Computed values

- Ga₄MgSr (#191): SCAN+rVV10 unit cell volume 126.1 Å³, number of atoms in the cell 6
- Hg₄PbSe₅ (#44): MACE-MPA-0 (machine-learned potential) unit cell volume 658.8 Å³, number of atoms in the cell 20
- BeZnTe₂ (#122): HSE06 unit cell volume (Z = 4) 406.9 Å³
- ordered FeSi₄As₁.₅P₂.₅ (#1): r2SCAN unit cell volume (18 atoms) 299.5 Å³
- ZrLiNO (#59): OFR2 unit cell volume (8 atoms) 86.35 Å³, volume per atom 10.79 Å³
- TiMg₂SiN₄ (#31): PBEsol unit cell volume (Z = 2) 183.4 Å³
- AgAu₄SbSn₂ (#25): r2SCAN unit cell volume 179.9 Å³, number of atoms in the cell 8
- ordered AlAs₀.₁₂₅P₀.₈₇₅ (#156): GFN1-xTB (tight binding) unit cell volume 343.2 Å³, number of atoms in the cell 16